formula; space group; theory; result
tetragonal Pt2CuAl; I4/mmm; r2SCAN meta-GGA; unit cell volume (Z = 2) 110.1 Å³
tetragonal HgCaC4N4S4; I-4; optB88-vdW; "cell volume V 532.4 Å³; number of formula units Z 2"
monoclinic Ga3AlO6; Cm; DFT (PBEsol); "unit cell volume 206.1 Å³; number of formula units Z 2"
Cd2AsI; P3m1; PET-OMAD-S+D3(BJ) (machine-learned potential); "cell volume 124.4 Å³; number of atoms in the cell 4"
monoclinic Sc2V2C3; C2/m; r2SCAN+rVV10; unit cell volume (Z = 2) 170.7 Å³
rhombohedral ScInGa2O6; R3; SevenNet-l3i5 (machine-learned potential); "conventional cell volume (hexagonal axes) 338.4 Å³; number of formula units Z 3"
orthorhombic Tm10Zr4O23; Amm2; r2SCAN0; unit cell volume (74 atoms) 1111 Å³
SrTiO3; P4mm; DFT (PBEsol); "unit cell volume 59.09 Å³; number of formula units Z 1; volume per atom 11.82 Å³"
tetragonal Y3Pt2Ni; P4/mmm; MACE-MPA-0 (machine-learned potential); cell volume (Z = 1) 125.2 Å³
CoCu; P63/mmc; MEAM (force field); unit cell volume (4 atoms) 46.42 Å³
rhombohedral Ta2W3; R-3m; PET-OMAD-S (machine-learned potential); "conventional cell volume (hexagonal axes) 245.3 Å³; number of formula units Z 3"
zinc-blende CdS; F-43m; DFT (PBEsol); "unit cell volume 198.8 Å³; number of formula units Z 4; volume per atom 24.85 Å³"
rhombohedral Au3VSe3S; R3m; SevenNet-l3i5 (machine-learned potential); volume of the unit cell (hexagonal axes, Z = 3) 726.2 Å³
LaB6; Pm-3m; DFT (PBEsol); "unit cell volume (Z = 1) 70.39 Å³; volume per atom 10.06 Å³"
monoclinic TaTeSe; C2/m; r2SCAN+D4; volume of the conventional unit cell (Z = 4) 296.3 Å³
rhombohedral RuPd2Bi3; R-3c; DFT (PBEsol); unit cell volume (hexagonal axes, Z = 6) 773.4 Å³